Calculated properties

According to a fit to the RPA's screening (on r2SCAN's bands), the rubidium silver tantalum selenide RbAg2TaSe4 in I222, #23 has an inverse range of the dielectric screening of 1.19 Å⁻¹.
According to a fit to the RPA's screening (on r2SCAN's bands), the sodium magnesium bromide NaMgBr3 in Pnma, #62 has an inverse range of the dielectric screening of 1.20 Å⁻¹.